DFT results

trigonal sodium aluminum tin oxide Na2Al2SnO6 [P-31m] by r2SCAN shifted to the HSE06 gap => refractive index n (λ → ∞) 1.68, high-frequency dielectric constant 2.82, optical constant n at 589 nm 1.70, birefringence in the long-wavelength limit 0.061, optical birefringence at 589 nm 0.065, νd 54
SrCoS2O8 [C2/m] by PET-OMat-S (machine-learned potential) => lowest zone-centre optic mode frequency (negative when imaginary) -51.63 cm-1
BiInO4 [P2/c], electrons by r2SCAN+SOC (remark: The undoped crystal's own electrons and holes change the coefficient by 10 μV/K or more up to 10¹⁹ per cm³ at 600 K and up to 10¹⁹ at 900 K, and the second set's often at heavier doping and lower temperature too. Those values hang on the gap, and on giving electrons and holes the same relaxation time. r2SCAN usually makes a gap too narrow. HSE06 gives these bands a gap of 1.16 eV) => peak thermoelectric power factor per relaxation time at 900 K for a thermopower magnitude of 100 μV/K or more 7.0 ×10¹⁰ W/(m K² s)
triclinic Cs2Au2HfSe3S [P1] by mBJ => effective mass of electrons 0.35 m_e
VNiPd [C2/m] by r2SCAN meta-GGA => second-order elastic constant C11 315 GPa, second-order elastic constant C12 182 GPa, second-order elastic constant C13 127 GPa, second-order elastic constant C22 270 GPa, second-order elastic constant C23 201 GPa, second-order elastic constant C33 230 GPa
La2RuRh3As4 [P-4m2] by r2SCAN meta-GGA => Fermi-level DOS projected onto La 5d orbitals (per eV per La atom) 0.51, Fermi-level DOS projected onto La 4f orbitals (per eV per La atom) 0.086, Fermi-level DOS projected onto Ru 4d orbitals (per eV per Ru atom) 0.67, Fermi-level DOS projected onto Rh 4d orbitals (per eV per Rh atom) 0.34, Fermi-level DOS projected onto As 4s orbitals (per eV per As atom) 0.029, Fermi-level DOS projected onto As 4p orbitals (per eV per As atom) 0.24
tetragonal Cu2GaBO4 [I-4] by HSE06 hybrid DFT => computed band-gap energy 1.58 eV
monoclinic praseodymium holmium sulfide PrHo3S6 [P2_1/m], Ho(i), in the growth that favours it most by r2SCAN with HSE06 band edges (remark: further charges may be stable) => defect formation energy with EF halfway between the VBM and CBM -0.09 eV
cubic ordered GaAs0.875P0.125 [F-43m] by r2SCAN+SOC => relaxation-time-normalized electrical conductivity of the undoped crystal at 600 K 0.00018 ×10¹⁸ per Ω m s, relaxation-time-normalized electrical conductivity of the undoped crystal at 900 K 0.0086 ×10¹⁸ per Ω m s
Cr0.25Ru0.75O2 [P4_2/mnm], random-alloy phase by r2SCAN+U => mixing energy -6.3 meV atom⁻¹, regular solution parameter Ω -0.100 eV per shared site, net magnetic spin moment μ_spin 0.04 μ_B/atom, density 6.45 g/cm3, departure of the cell volume from Vegard's law (positive if larger) 1.4 %
Sn4TeSe2S [P2/m], holes by HSE06+SOC => thermopower at 300 K for a doping level of 1e+18 cm⁻³ -43 μV/K, thermopower at 300 K for a doping level of 1e+19 cm⁻³ -33 μV/K, thermopower at 300 K for a doping level of 1e+20 cm⁻³ 43 μV/K, thermopower at 300 K for a doping level of 1e+21 cm⁻³ 41 μV/K
Mg4NiRh [Cmmm], -3% biaxial strain in the (010) plane, other dimensions held by HISS => computed band-gap energy 0.00 eV